{"formula": "FeI3", "sg": "P-31m", "xc": "hybrid DFT (HSE06)", "remark": "other calculations of this phase find no net moment", "magnetic moment [μB/formula unit]": 5.0}
{"formula": "Sr2Ga6O11", "sg": "Pnnm", "xc": "hybrid DFT (HSE06)", "magnetic moment [μB/formula unit]": 0.00}
{"formula": "SrCaU2O8", "sg": "C2/m", "xc": "DFT (r2SCAN)", "magnetic moment [μB/formula unit]": 0.00}
{"formula": "hexagonal Mn2AsF", "sg": "P-6m2", "xc": "DFT (r2SCAN)", "magnetic moment [μB/formula unit]": 0.00}
{"formula": "Ba2Pt7O18", "sg": "P-1", "xc": "DFT (r2SCAN)", "magnetic moment [μB/formula unit]": 0.00}
{"formula": "orthorhombic magnesium tetraborate (MgB4O7)", "sg": "Pmn21", "xc": "DFT (r2SCAN)", "magnetic moment [μB/formula unit]": 0.00}
{"formula": "orthorhombic manganese(II) fluoride (MnF2)", "sg": "Aea2", "xc": "r²SCAN+U", "magnetic moment [μB/formula unit]": 0.00}
{"formula": "KB3CN2", "sg": "Cmcm", "xc": "DFT (r2SCAN)", "magnetic moment [μB/formula unit]": 0.00}
{"formula": "rhombohedral La4Ce3YN8", "sg": "R-3m", "xc": "DFT (r2SCAN)", "magnetic moment [μB/formula unit]": 1.6}
{"formula": "rhombohedral lutetium fluoride (LuF3)", "sg": "R-3", "xc": "HSE06+D3", "magnetic moment [μB/formula unit]": 0.00}
{"formula": "rhombohedral CoFe", "sg": "R-3m", "xc": "DFT (r2SCAN)", "magnetic moment [μB/formula unit]": 4.50}
{"formula": "monoclinic TiMnS4", "sg": "C2/m", "xc": "r²SCAN+rVV10", "remark": "other calculations of this phase find no net moment", "magnetic moment [μB/formula unit]": 3.01}
{"formula": "V3Co2Si", "sg": "Fd-3m", "xc": "DFT (r2SCAN)", "remark": "the magnetic order is undecided", "magnetic moment [μB/formula unit]": 4.00}
{"formula": "RbScS2", "sg": "R-3m", "xc": "DFT (r2SCAN)", "magnetic moment [μB/formula unit]": 0.00}
{"formula": "Co4GaAl2Sn", "sg": "Pmmm", "xc": "AM05", "remark": "another spin order may be lower", "magnetic moment [μB/formula unit]": 1.52}
{"formula": "AgMg2InS4", "sg": "Pmn21", "xc": "DFT (r2SCAN)", "magnetic moment [μB/formula unit]": 0.00}